DFT results

Calculations on Al2MoO6 (space group P-31m, no. 162) with r²SCAN yield a cell volume V of 83.56 Å³, a number of formula units Z of 1 and a volume per atom of 9.284 Å³.
With HSE06+D3, we obtain for P-copper tungsten sulfide a unit cell volume of 144.6 Å³, a number of formula units Z of 1 and a volume per atom of 20.66 Å³.
Calculations on ordered GaP0.4As0.6 (space group I-4m2, no. 119) with GFN1-xTB (tight binding) yield a cell volume V (20 atoms) of 467.4 Å³.
Calculations on Ag2CdZrS4 (space group I-42m) with PET-MAD-S 1.6+D3(BJ) (machine-learned potential) yield a unit cell volume of 386.3 Å³, a number of atoms in the cell of 16 and a volume per atom of 24.14 Å³.
With vdW-DF, we obtain for sulvanite-type copper vanadium telluride (space group P-43m, no. 215) a cell volume V of 223.2 Å³, a number of formula units Z of 1 and a volume per atom of 27.90 Å³.
Calculations on Pt3S4Se2 (space group P-3m1, no. 164) with rVV10 yield a cell volume of 180.7 Å³, a number of formula units Z of 1 and a volume per atom of 20.07 Å³.
Calculations on LaY2Rh3C6 (space group C2, no. 5) with HSE12+SOC yield a volume of the unit cell (24 atoms) of 330.5 Å³.
Calculations on K2BiIO6 (space group Fm-3m, no. 225) with GGA-PBEsol yield a unit cell volume of 587.6 Å³ and a number of formula units Z of 4.
With r2SCAN+rVV10, we obtain for LiFeCl4 (space group P-42c, no. 112) a unit cell volume (12 atoms) of 298.9 Å³ and a volume per atom of 24.91 Å³.
With r2SCAN+rVV10, we obtain for Li2MoO3(TeO3) (space group P-3, no. 147) a cell volume of 242.8 Å³ and a number of atoms in the cell of 20.
Calculations on C4H11NO2 (space group P2_1/c, no. 14) with r2SCAN+rVV10 yield a volume of the conventional unit cell of 532.8 Å³ and a number of atoms in the cell of 72.
Calculations on CuHgZnBr5 (space group C222) with r2SCAN+rVV10 yield a cell volume V of 903.4 Å³ and a number of formula units Z of 4.
With r²SCAN, we obtain for Cr3Si-type Nb3Sb a cell volume V (8 atoms) of 147.3 Å³.
Calculations on Pd5Cu2 (space group C2/c, no. 15) with r²SCAN yield a volume of the unit cell (28 atoms) of 394.2 Å³.
With r2SCAN+rVV10, we obtain for Pt3RhTe6 (space group R3m, no. 160) a volume of the unit cell (hexagonal axes, Z = 3) of 714.0 Å³ and a volume per atom of 23.80 Å³.
With r²SCAN, we obtain for CaMg2Sb2 (space group P-3m1, no. 164) a unit-cell volume of 142.4 Å³ and a number of atoms in the cell of 5.